First-principles data

[r2SCAN] RbPt4O8 in R-3m: Pt 5d partial density of states at the Fermi level per eV per Pt atom = 0.91, O 2p partial density of states at the Fermi level per eV per O atom = 0.34
[r2SCAN+rVV10] SnLa6As4 in Cmcm, orthorhombic: La 5d partial density of states at the Fermi level per eV per La atom = 0.46, La 4f partial density of states at the Fermi level per eV per La atom = 0.038, Sn 5s partial density of states at the Fermi level per eV per Sn atom = 0.003, Sn 5p partial density of states at the Fermi level per eV per Sn atom = 0.22, As 4s partial density of states at the Fermi level per eV per As atom = 0.002, As 4p partial density of states at the Fermi level per eV per As atom = 0.047
[r2SCAN] AuIrCa4 in C2/c, monoclinic: Ca 3d partial density of states at the Fermi level per eV per Ca atom = 0.35, Ir 5d partial density of states at the Fermi level per eV per Ir atom = 0.18, Au 5d partial density of states at the Fermi level per eV per Au atom = 0.031
[r2SCAN] RuCrV in Amm2, orthorhombic: V 3d partial density of states at the Fermi level per eV per V atom = 0.69, Cr 3d partial density of states at the Fermi level per eV per Cr atom = 0.60, Ru 4d partial density of states at the Fermi level per eV per Ru atom = 0.54
[r2SCAN] Cu2Pt5Pd2 in C2/m, monoclinic: Pd 4d partial density of states at the Fermi level per eV per Pd atom = 1.25, Pt 5d partial density of states at the Fermi level per eV per Pt atom = 1.38, Cu 3d partial density of states at the Fermi level per eV per Cu atom = 0.47
[r2SCAN] MoCeN3 in Pnma, orthorhombic: Ce 5d partial density of states at the Fermi level per eV per Ce atom = 0.072, Ce 4f partial density of states at the Fermi level per eV per Ce atom = 1.28, Mo 4d partial density of states at the Fermi level per eV per Mo atom = 0.78, N 2p partial density of states at the Fermi level per eV per N atom = 0.12
[r2SCAN] Mn2Ca2Ge2N in C2/m, monoclinic: Ca 3d partial density of states at the Fermi level per eV per Ca atom = 0.12, Mn 3d partial density of states at the Fermi level per eV per Mn atom = 0.36, Ge 4s partial density of states at the Fermi level per eV per Ge atom = 0.014, Ge 4p partial density of states at the Fermi level per eV per Ge atom = 0.26, N 2p partial density of states at the Fermi level per eV per N atom = 0.086
[r2SCAN] Sn3Ga2Sr3 in Cmcm, orthorhombic: Sr 4d partial density of states at the Fermi level per eV per Sr atom = 0.25, Ga 4s partial density of states at the Fermi level per eV per Ga atom = 0.055, Ga 4p partial density of states at the Fermi level per eV per Ga atom = 0.15, Sn 5s partial density of states at the Fermi level per eV per Sn atom = 0.029, Sn 5p partial density of states at the Fermi level per eV per Sn atom = 0.26
[r2SCAN] Ti2Ta3Ru in P63/mmc: Ti 3d partial density of states at the Fermi level per eV per Ti atom = 0.50, Ta 5d partial density of states at the Fermi level per eV per Ta atom = 0.35, Ru 4d partial density of states at the Fermi level per eV per Ru atom = 0.14
[r2SCAN] Y5Sc4Pt4 in I4/m: Y 4d partial density of states at the Fermi level per eV per Y atom = 1.12, Sc 3d partial density of states at the Fermi level per eV per Sc atom = 0.98, Pt 5d partial density of states at the Fermi level per eV per Pt atom = 0.11
[r2SCAN] CsCl-type ZnHo: Ho 5d partial density of states at the Fermi level per eV per Ho atom = 1.54, Zn 3d partial density of states at the Fermi level per eV per Zn atom = 0.028
[r2SCAN] CoNi5Se8 in F-43m, cubic: Ni 3d partial density of states at the Fermi level per eV per Ni atom = 0.39, Co 3d partial density of states at the Fermi level per eV per Co atom = 0.63, Se 4p partial density of states at the Fermi level per eV per Se atom = 0.36
[r2SCAN] In3Mg2Ca in P63/mmc, hexagonal: Ca 3d partial density of states at the Fermi level per eV per Ca atom = 0.41, In 5s partial density of states at the Fermi level per eV per In atom = 0.095, In 5p partial density of states at the Fermi level per eV per In atom = 0.40
[r2SCAN] Au4AgTi in Pmmm, orthorhombic: Ti 3d partial density of states at the Fermi level per eV per Ti atom = 1.53, Ag 4d partial density of states at the Fermi level per eV per Ag atom = 0.062, Au 5d partial density of states at the Fermi level per eV per Au atom = 0.094
[r2SCAN] Am3LaN4 in Cmmm, orthorhombic: La 5d partial density of states at the Fermi level per eV per La atom = 0.17, La 4f partial density of states at the Fermi level per eV per La atom = 0.018, Am 6d partial density of states at the Fermi level per eV per Am atom = 0.13, Am 5f partial density of states at the Fermi level per eV per Am atom = 1.18, N 2p partial density of states at the Fermi level per eV per N atom = 0.11
[r2SCAN+rVV10] Y8MgS4 in I4/m: Y 4d partial density of states at the Fermi level per eV per Y atom = 0.81, S 3p partial density of states at the Fermi level per eV per S atom = 0.062
[r2SCAN] IrRu2V in P1, triclinic: V 3d partial density of states at the Fermi level per eV per V atom = 0.84, Ru 4d partial density of states at the Fermi level per eV per Ru atom = 0.57, Ir 5d partial density of states at the Fermi level per eV per Ir atom = 0.34
[r2SCAN] UPaSbN2 in I4mm, tetragonal: Pa 6d partial density of states at the Fermi level per eV per Pa atom = 0.011, Pa 5f partial density of states at the Fermi level per eV per Pa atom = 0.10, U 6d partial density of states at the Fermi level per eV per U atom = 0.030, U 5f partial density of states at the Fermi level per eV per U atom = 0.40, Sb 5s partial density of states at the Fermi level per eV per Sb atom = 0.001, Sb 5p partial density of states at the Fermi level per eV per Sb atom = 0.048
[r2SCAN] PtFeP in P4/nmm, tetragonal: Fe 3d partial density of states at the Fermi level per eV per Fe atom = 0.90, Pt 5d partial density of states at the Fermi level per eV per Pt atom = 0.17, P 3p partial density of states at the Fermi level per eV per P atom = 0.073
[r2SCAN] CoNiRa2S4 in P4mm, tetragonal: Ra 6d partial density of states at the Fermi level per eV per Ra atom = 0.042, Ni 3d partial density of states at the Fermi level per eV per Ni atom = 0.58, Co 3d partial density of states at the Fermi level per eV per Co atom = 0.29, S 3p partial density of states at the Fermi level per eV per S atom = 0.079
[r2SCAN] Fe2Ce5B6 in R-3m, rhombohedral: Ce 5d partial density of states at the Fermi level per eV per Ce atom = 0.34, Ce 4f partial density of states at the Fermi level per eV per Ce atom = 1.57, Fe 3d partial density of states at the Fermi level per eV per Fe atom = 0.70, B 2p partial density of states at the Fermi level per eV per B atom = 0.073
[r2SCAN] TaMo3Fe8 in P3m1: Ta 5d partial density of states at the Fermi level per eV per Ta atom = 0.58, Mo 4d partial density of states at the Fermi level per eV per Mo atom = 0.69, Fe 3d partial density of states at the Fermi level per eV per Fe atom = 0.46
[r2SCAN] LiLaMg11 in C2/m: La 5d partial density of states at the Fermi level per eV per La atom = 1.35, La 4f partial density of states at the Fermi level per eV per La atom = 0.080
[r2SCAN+rVV10] LaSbSe in Imm2, orthorhombic: La 5d partial density of states at the Fermi level per eV per La atom = 0.013, La 4f partial density of states at the Fermi level per eV per La atom = 0.011, Sb 5s partial density of states at the Fermi level per eV per Sb atom = 0.020, Sb 5p partial density of states at the Fermi level per eV per Sb atom = 0.11, Se 4p partial density of states at the Fermi level per eV per Se atom = 0.008